Q: What does G₀W₀@r2SCAN give for Mg4In2N (space group I41/amd)?
A: The G0W0 electron lifetime at 2 eV is 11.6 fs, the λ_IMFP of electrons at an energy of 2 eV (G0W0) is 6.5 nm, the λ_IMFP of electrons at an energy of 5 eV (G0W0) is 1.6 nm, the inelastic lifetime τ of 2 eV holes in the G0W0 approximation is 7.3 fs and the hole IMFP at 2 eV (G0W0) is 3.9 nm.

Task: estimate the G₀W₀@r2SCAN result for BaIn2Bi (space group Cmcm).
Answer: G0W0 electron lifetime at 2 eV 10.2 fs, λ_IMFP of electrons at an energy of 2 eV (G0W0) 5.6 nm, λ_IMFP of electrons at an energy of 5 eV (G0W0) 1.1 nm, inelastic lifetime τ of 2 eV holes in the G0W0 approximation 5.5 fs and hole IMFP at 2 eV (G0W0) 2.3 nm

Task: estimate the G₀W₀@r2SCAN result for CsBa3Ca4 (space group P4/mmm) (start: r²SCAN).
Answer: G0W0 electron lifetime at 2 eV 2.2 fs, λ_IMFP of electrons at an energy of 2 eV (G0W0) 0.5 nm, inelastic lifetime τ of 2 eV holes in the G0W0 approximation 1.2 fs, hole IMFP at 2 eV (G0W0) 0.7 nm and λ_IMFP of electrons at an energy of 5 eV (G0W0) 0.2 nm

Q: What does G₀W₀@r2SCAN give for Ca4GaSn3 (space group Pmm2)?
A: The G0W0 electron lifetime at 2 eV is 5.3 fs, the λ_IMFP of electrons at an energy of 2 eV (G0W0) is 2.3 nm, the λ_IMFP of electrons at an energy of 5 eV (G0W0) is 0.4 nm, the inelastic lifetime τ of 2 eV holes in the G0W0 approximation is 3.5 fs and the hole IMFP at 2 eV (G0W0) is 1.3 nm.

Q: What does G₀W₀@r2SCAN give for HfPo (space group P4/nmm) (start: r²SCAN)?
A: The G0W0 electron lifetime at 2 eV is 3.4 fs, the λ_IMFP of electrons at an energy of 2 eV (G0W0) is 1.3 nm, the inelastic lifetime τ of 2 eV holes in the G0W0 approximation is 5.1 fs, the hole IMFP at 2 eV (G0W0) is 1.5 nm and the λ_IMFP of electrons at an energy of 5 eV (G0W0) is 0.8 nm.

Q: What does G₀W₀@r2SCAN give for Pd2AsSe (space group P-6m2)?
A: The G0W0 electron lifetime at 2 eV is 4.7 fs, the λ_IMFP of electrons at an energy of 2 eV (G0W0) is 2.3 nm, the λ_IMFP of electrons at an energy of 5 eV (G0W0) is 2.6 nm, the inelastic lifetime τ of 2 eV holes in the G0W0 approximation is 6.5 fs and the hole IMFP at 2 eV (G0W0) is 2.4 nm.

Q: What does G₀W₀@r2SCAN give for BiPtSe (space group P2_13)?
A: The G0W0 electron lifetime at 2 eV is 8.3 fs, the λ_IMFP of electrons at an energy of 2 eV (G0W0) is 2.7 nm, the λ_IMFP of electrons at an energy of 5 eV (G0W0) is 0.9 nm, the inelastic lifetime τ of 2 eV holes in the G0W0 approximation is 9.8 fs and the hole IMFP at 2 eV (G0W0) is 2.1 nm.